Task: estimate the PBEsol result for the hafnium niobium germanide HfNbGe2 (space group No. 123).
Answer: electrical resistivity at 300 K 61.8 μΩ·cm

Q: What does HSE06, of the electrons alone, at long wavelengths give for cubic ZrBaO3?
A: The birefringence is 0.000 and the index of refraction is 2.060.